First-principles data

formula; space group; theory; remark; result
Hf4CrC2N3; I4mm; HSE; "not the ground state; doubtful"; unit cell volume (Z = 2) 230.3 Å³
CoRh4; I4/m; BLYP; doubtful; unit cell volume (Z = 2) 143.4 Å³
RuCuAl12; Amm2; GGA-PBEsol; -; unit cell volume (Z = 2) 437.3 Å³
SrSn4Se2S3; Immm; r2SCAN+rVV10+SOC; -; "unit cell volume 520.8 Å³; number of atoms in the cell 20"
V3O7; C2/m; r²SCAN; -; "unit cell volume 532.4 Å³; number of formula units Z 4"
SbAsTe2Se; R3m; r2SCAN+D4; -; "unit cell volume (hexagonal axes) 435.3 Å³; number of atoms in the cell 15"
Mg2SeTe; R3m; SCAN; -; "unit cell volume (hexagonal axes) 355.7 Å³; number of atoms in the cell 12; volume per atom 29.64 Å³"
Y4Sb3Se; Pmm2; BEEF-vdW; -; unit cell volume (Z = 1) 237.2 Å³
Sc8ThGe2S8; P2/m; r²SCAN; -; unit cell volume (19 atoms) 385.3 Å³
NbVZn4; P63/mmc; GGA-PBE; -; "unit cell volume (Z = 4) 352.1 Å³; volume per atom 14.67 Å³"
10H-SiC; P3m1; GGA-PBE; -; "unit cell volume 212.4 Å³; number of formula units Z 10; volume per atom 10.62 Å³"
Ti6WMoC4; R3m; HSE03+SOC; -; "unit cell volume (hexagonal axes) 456.1 Å³; number of formula units Z 3"
Sc6Ni15Si7; R-3m; r²SCAN; -; unit cell volume (hexagonal axes, Z = 3) 1105 Å³
Al2C; P-3m1; r²SCAN; -; unit cell volume (Z = 1) 36.72 Å³
Cr5Si; Cmmm; r²SCAN; -; "unit cell volume 134.8 Å³; number of formula units Z 2"
TiGeSi; Fdd2; r²SCAN; -; unit cell volume (24 atoms) 357.1 Å³
Ti3IrN; Imma; r²SCAN; -; "unit cell volume 271.4 Å³; number of formula units Z 4"
PtAu5; C2/m; optPBE-vdW; -; "unit cell volume 213.7 Å³; number of formula units Z 2"
Ga2AlSbAs2; I-4m2; GGA-PBEsol; -; unit cell volume (Z = 2) 295.9 Å³
LiTl2AgS4; I-4; r2SCAN+rVV10; -; "unit cell volume (Z = 2) 388.8 Å³; volume per atom 24.30 Å³"
Pd2HgAg; C2/m; PET-OMat-S (machine-learned potential); -; "unit cell volume 138.4 Å³; number of atoms in the cell 8"
Mg2Zn3S2Te3; Imm2; r²SCAN; -; "unit cell volume 525.9 Å³; number of atoms in the cell 20; volume per atom 26.30 Å³"
GeSbAsSe5; C2; r2SCAN+rVV10; -; unit cell volume (Z = 4) 870.4 Å³
Ti5CuNi2; P42/mmc; MACE-MPA-0 (machine-learned potential); -; unit cell volume (Z = 2) 230.8 Å³